Crystal	Space group	System	Theory	Remark	Result	observed
AgCd<sub>2</sub>AlSe<sub>4</sub>	I-42m	hole carriers	r2SCAN + spin-orbit coupling	-	Seebeck coefficient at 900 K (doping 1e+18 per cm³) 773 μV/K; Seebeck coefficient at 900 K (doping 1e+19 per cm³) 582 μV/K; Seebeck coefficient at 900 K (doping 1e+20 per cm³) 385 μV/K; Seebeck coefficient at 900 K (doping 1e+21 per cm³) 194 μV/K	-
BeO(0001)A/ZnO(10-10) interface	-	-	r2SCAN+rVV10 with HSE06 band edges	-	valence offset (film less substrate) -0.983 eV; conduction offset (film less substrate) 6.09 eV	-
Y<sub>3</sub>GaS<sub>6</sub>(110)	Cmc2<sub>1</sub>	terminated by S over Y, S and S	r2SCAN meta-GGA	-	outer atoms move out from slab middle (S) 0.04 Å	-
GaAs0.875P0.125/In0.0625Ga0.9375As on In0.0625Al0.9375As(001)	-	-	HSE06 + spin-orbit coupling	-	electron barrier from the first layer into the second -0.135 eV; hole barrier from the first layer into the second -0.0189 eV; calculated first layer's gap 1.29 eV; calculated second layer's gap 1.14 eV	-
moganite (SiO<sub>2</sub>)	-	-	r2SCAN meta-GGA	-	vibrational free energy (50 K) 105 meV/atom; vibrational free energy (100 K) 104 meV/atom; vibrational free energy (200 K) 98 meV/atom; vibrational free energy (298 K) 87 meV/atom; vibrational free energy (600 K) 23 meV/atom; vibrational free energy (1000 K) -111 meV/atom	-
ordered Sr<sub>0.5</sub>Ca<sub>0.5</sub>SnO<sub>3</sub>	P4/mmm	-	mBJ	doubtful	hole mass (harmonic mean over directions) 1.235 m_e	-
MgRh4Ga3	R-3m	-	r2SCAN meta-GGA	-	electrons per atom (filled shells, Rh 4d) 8.5; band centre from the Fermi level (filled shells, Rh 4d) -2.75 eV; electrons per atom (filled shells, Ga 4s) 1.1; band centre from the Fermi level (filled shells, Ga 4s) -7.71 eV; electrons per atom (filled shells, Ga 4p) 2.2; band centre from the Fermi level (filled shells, Ga 4p) -4.20 eV	-
MgPdF<sub>6</sub>	Fm-3m	-	SevenNet-l3i5 (machine-learned potential)	-	bulk modulus 76 GPa	-
amorphous Fe41Co38P21	-	-	r2SCAN meta-GGA	a learned potential made the glass	density 7.57 g/cm³	-
Ca<sub>4</sub>FeN<sub>4</sub>(011)	Ibca	terminated by N over half a layer of N, Ca, Fe, Ca, Ca, 2 N, 2 Ca and N, from the bulk band edges	HSE06 hybrid DFT	-	surface electron affinity 1.84 eV	-
YTiO<sub>3</sub>	Pca2<sub>1</sub>	-	r2SCAN+U	-	bulk modulus 119 GPa	YTiO3 (GdFeO3-type perovskite, Pnma): bulk modulus 163 GPa (isothermal, from high-pressure compression)
ZnSiN<sub>2</sub>(100)/Ca<sub>2</sub>Sn(101) interface	-	-	r2SCAN+rVV10 with HSE06 band edges	-	valence offset (film less substrate) -2.46 eV; conduction offset (film less substrate) 2.04 eV	-